DFT results

CdZn3S4 [P-43m, No. 215], interstitial H; DD-RSH-CAM; (+1/-1) thermodynamic transition level above the valence band edge 2.65 eV; (+1/-1) thermodynamic transition level below the conduction band edge 0.96 eV
In2TiO5 [Pnma, No. 62], Ti-on-In antisite defect, 4c (0.17, 0.25, 0.74); r2SCAN with HSE06 band edges (remark: further charges may be stable); (+1/0) thermodynamic transition level above the valence band edge 3.06 eV; donor ionization energy (+1/0) 0.63 eV
Pd(IO3)2 [Pbca, No. 61], interstitial O; hybrid DFT (HSE06); (+1/0) thermodynamic transition level above the valence band edge 0.50 eV; donor ionization energy (+1/0) 2.35 eV; (0/-2) thermodynamic transition level above the valence band edge 1.96 eV; (0/-2) thermodynamic transition level below the conduction band edge 0.89 eV
Zn2Sn2As3N [C2], N vacancy; r2SCAN with HSE06 band edges (remark: further charges may be stable); (+1/0) thermodynamic transition level above the valence band edge 0.28 eV; donor ionization energy (+1/0) 0.00 eV